Computed values

* molybdenum diselenide (MoSe$_{2}$) in P6$_{3}$/mmc, #194: strained cells' stresses (r2SCAN+rVV10) longitudinal elastic stiffness given to AMSET 96 GPa